r²SCAN predicts that RuLa3 [Pnma, no. 62] has a volume of the conventional unit cell (16 atoms) of 498.4 Å³ and a volume per atom of 31.15 Å³.
PET-OMAD-S (machine-learned potential) gives BaPtGaPbGe [Aem2] a volume of the conventional unit cell (Z = 4) of 475.5 Å³.
r²SCAN gives Ta2BC [Cmcm, no. 63] a volume of the conventional unit cell of 181.1 Å³ and a number of formula units Z of 4.
HSE12 gives ScTiCuGa [P4mm] a volume of the conventional unit cell (4 atoms) of 65.63 Å³ and a volume per atom of 16.41 Å³.
rVV10 gives SnHfSe2Te2 [C2/m, no. 12] a volume of the conventional unit cell (12 atoms) of 350.1 Å³.
r²SCAN+rVV10 gives WV [Cmmm, no. 65] a volume of the conventional unit cell of 57.96 Å³, a number of atoms in the cell of 4 and a volume per atom of 14.49 Å³.
r²SCAN+rVV10 predicts that C16H18N2S2 [P21/c] has a volume of the conventional unit cell (76 atoms) of 741.8 Å³ and a volume per atom of 9.760 Å³.
rev-vdW-DF2 predicts that SnClI [Pnma, no. 62] has a volume of the conventional unit cell of 373.1 Å³, a number of atoms in the cell of 12 and a volume per atom of 31.09 Å³.
r²SCAN gives SnAl5Rh2Y6Ge4 [Amm2, no. 38] a volume of the conventional unit cell (36 atoms) of 720.3 Å³ and a volume per atom of 20.01 Å³.
revPBE+D3 predicts that Ti2Na2Sb2O [I4/mmm, no. 139] has a volume of the conventional unit cell (Z = 2) of 268.8 Å³.
r²SCAN predicts that RuYB2 [Pnma, no. 62] has a volume of the conventional unit cell (16 atoms) of 198.9 Å³.
revTPSS gives FeNbV2 [Fm-3m, no. 225] a volume of the conventional unit cell (16 atoms) of 210.5 Å³.
r²SCAN gives Ag2CeSrF8 [Pmmm, no. 47] a volume of the conventional unit cell (Z = 1) of 184.4 Å³.
r²SCAN gives Mo2W3Nb4 [P-3m1, no. 164] a volume of the conventional unit cell (Z = 1) of 149.9 Å³.
r²SCAN gives Hf16C15 [R-3m, no. 166] a volume of the conventional unit cell (hexagonal axes, Z = 3) of 1200 Å³.
DFT-LDA predicts that BaGa3Al4 [P4/mmm] has a volume of the conventional unit cell of 162.5 Å³, a number of formula units Z of 1 and a volume per atom of 20.32 Å³.
MACE-MPA-0 (machine-learned potential) predicts that HYO2 [Pmn21, no. 31] has a volume of the conventional unit cell (Z = 2) of 94.80 Å³ and a volume per atom of 11.85 Å³.
r²SCAN gives PdEuGe [P21/c, no. 14] a volume of the conventional unit cell (12 atoms) of 263.3 Å³.
r²SCAN gives Cu4MgCa [F-43m, no. 216] a volume of the conventional unit cell of 371.0 Å³ and a number of formula units Z of 4.
EAM (force field) gives tetra-auricupride (CuAu) a volume of the conventional unit cell of 28.22 Å³ and a number of formula units Z of 1.
r²SCAN predicts that Al6C3N2 [R-3m, no. 166] has a volume of the conventional unit cell (hexagonal axes) of 368.6 Å³ and a number of atoms in the cell of 33.
r²SCAN+rVV10 predicts that stannite ZnCu2SiTe4 has a volume of the conventional unit cell of 418.7 Å³ and a number of formula units Z of 2.
GGA-PBEsol predicts that CaCu5-type Pt5Sr has a volume of the conventional unit cell of 109.9 Å³ and a number of atoms in the cell of 6.
r²SCAN gives K2Na2Eu4Ta2O13 [C2/c] a volume of the conventional unit cell (Z = 4) of 1368 Å³.
r²SCAN gives ZrNiN2 [P3m1, no. 156] a volume of the conventional unit cell of 97.12 Å³ and a number of formula units Z of 2.
rVV10 predicts that Mo3WS3Te5 [Cm, no. 8] has a volume of the conventional unit cell of 565.5 Å³ and a number of formula units Z of 2.
r²SCAN gives PdAuSn3Bi3 [R3m] a volume of the conventional unit cell (hexagonal axes) of 664.6 Å³ and a number of atoms in the cell of 24.
GGA-PBEsol gives Sn3In5Pd6 [Cm, no. 8] a volume of the conventional unit cell of 576.4 Å³ and a number of formula units Z of 2.
r²SCAN+D4 gives Ag4Ta7(PF6)F42 [P1] a volume of the conventional unit cell of 852.6 Å³ and a number of atoms in the cell of 60.
GGA-PBEsol gives L11 CuNi a volume of the conventional unit cell (hexagonal axes, Z = 3) of 64.51 Å³.
GGA-PBE gives Nb2BC [Cmcm, no. 63] a volume of the conventional unit cell of 185.0 Å³ and a number of atoms in the cell of 16.
PET-OMAD-S+D3(BJ) (machine-learned potential) predicts that half-Heusler LiCdP [F-43m] has a volume of the conventional unit cell of 210.8 Å³ and a number of atoms in the cell of 12.